Simulation summary

| Compound | Space group | Case | Functional | Result |
|---|---|---|---|---|
| CrMnAsF | Pmmn | - | r²SCAN+rVV10 | E_form -1.1 eV/atom |
| intermetallic Nb3Cr2In | P63/mmc | - | r2SCAN meta-GGA | calculated bandgap energy 0.0 eV |
| sodium lutetium copper phosphide (NaLuCu2P2) | P-3m1 | - | r2SCAN meta-GGA | mean Na Bader volume 9.2 Å3; mean Lu Bader volume 13.7 Å3; mean Cu Bader volume 16.0 Å3; mean P Bader volume 25.0 Å3 |
| manganese titanium sulfide (MnTi3S6) | P-31c | - | r²SCAN + spin-orbit coupling | magneto-crystalline anisotropy energy density K_MCA -0.18 MJ/m³; MCA energy -0.21 meV per magnetic atom; spin magnetization 0.20 T |
| ordered RuSb1.5P0.5 | Pm | - | r2SCAN meta-GGA | one-dimensional rms displacement of Ru atoms at 0 K 0.032 Å; one-dimensional rms displacement of Sb atoms at 0 K 0.032 Å; one-dimensional rms displacement of P atoms at 0 K 0.045 Å |
| vanadium nitride (V8N) | P42/mnm | (210) facet, terminated by V (out of 3 V), with V, N and 3 V beneath | r2SCAN meta-GGA | work function φ 4.0 eV |
| nickel cobalt germanide (Ni3Co4Ge2) | P-3m1 | - | r2SCAN meta-GGA | total magnetic moment per atom 0.8 μB per atom |
| Pnma GeSe(100)/P-3m1 Pr2O3(01-11) interface | - | - | r²SCAN+rVV10 | interface separation energy 0.631 J m⁻²; shortest nearest-neighbor distance across the interface 1.89 Å; interface dipole (ID) 1.13 eV |
| BaNi2Ir | R-3m | - | r²SCAN + spin-orbit coupling | orbital moment μ_L of Ni for spins parallel to the a axis 0.014 μ_B |
| ordered Ga0.25Al0.75N | P-43m | N_Ga defect | HSE06 hybrid DFT | (2−/−) CTL above the VBM 4.35 eV; (2−/−) CTL below the CBM 0.28 eV |
| intermetallic Sc5HfAg4 | P4/mmm | - | r2SCAN meta-GGA | bulk elastic modulus 86 GPa |
| intermetallic Sc8MnRh7 | Pm-3m | double counting: fixed, bands: r2scan, kelvin: 600 | r²SCAN+DMFT at 600 K with a fixed double counting, paramagnetic | DMFT gap in the paramagnetic phase 0.0 eV; largest long-lived local moment along one axis in paramagnetic DMFT 2.24 μ_B; maximum instantaneous local moment along a single axis (DMFT) 2.70 μ_B |